DFT results

formula; space group; functional; result
ordered Cs0.5Rb1.5PtH2; #38; r2SCAN meta-GGA; unit cell volume (20 atoms) 482.6 Å³
C12H12CuN2O6S; #15; r2SCAN+rVV10; "unit cell volume 1307 Å³; number of formula units Z 4"
HfBaP2; #166; DFT (PBEsol); "unit cell volume (hexagonal axes) 282.0 Å³; number of formula units Z 3; volume per atom 23.50 Å³"
C10H9BrN2O; #2; r2SCAN+D3(BJ); unit cell volume (Z = 2) 462.9 Å³
Ti2ZrHf2N5; #44; PET-OMat-S (machine-learned potential); "unit cell volume 220.4 Å³; number of formula units Z 2; volume per atom 11.02 Å³"
Pd5Mn3; #10; MACE-MPA-0 (machine-learned potential); unit cell volume (Z = 1) 122.9 Å³
MnFe14Co; R3m; r2SCAN meta-GGA; "unit cell volume (hexagonal axes) 567.8 Å³; number of atoms in the cell 48; volume per atom 11.83 Å³"
CrFeSr2Se6; #225; AM05; unit cell volume (40 atoms) 926.9 Å³
MnFe3; Pm-3n; r2SCAN meta-GGA; unit cell volume (8 atoms) 97.68 Å³
CdHg2Se2S; #36; r2SCAN+rVV10; "unit cell volume 662.9 Å³; number of formula units Z 4; volume per atom 27.62 Å³"
Cs5Y6CuSe12; P321; r2SCAN+rVV10; unit cell volume (48 atoms) 1525 Å³
V3WN4; #35; DFT (PBEsol); "unit cell volume 140.6 Å³; number of formula units Z 2"
hexagonal VB2; -; DFT (PBE); unit cell volume (3 atoms) 23.51 Å³
zinc-blende SiGe; F-43m; rSCAN; "unit cell volume 171.3 Å³; number of formula units Z 4"
V5Se4; #87; DFT-LDA; "unit cell volume 271.0 Å³; number of formula units Z 2; volume per atom 15.05 Å³"
InKH4; #88; r2SCAN+rVV10; "unit cell volume (24 atoms) 389.5 Å³; volume per atom 16.23 Å³"
B1 RbCl; -; r2SCAN+D4; "unit cell volume 286.2 Å³; number of formula units Z 4; volume per atom 35.77 Å³"
HgCaP; #189; DFT (PBEsol); unit cell volume (Z = 3) 197.1 Å³
AlGa3NSb3; #25; DFT (PBEsol); "unit cell volume 182.5 Å³; number of atoms in the cell 8"
WMo3S2Se6; Cm; PBE+D3(BJ); "unit cell volume 460.8 Å³; number of formula units Z 2"
HgSnSeTe; #186; vdW-DF; unit cell volume (8 atoms) 304.7 Å³
VZn3Ga3; R-3m; DFT-LDA; unit cell volume (hexagonal axes, Z = 3) 312.1 Å³
Cu3RhHf2; #99; r2SCAN-L; "unit cell volume 92.43 Å³; number of formula units Z 1"
Zn2MgO3; #12; rigid-ion Morse (force field); "unit cell volume 221.0 Å³; number of formula units Z 4"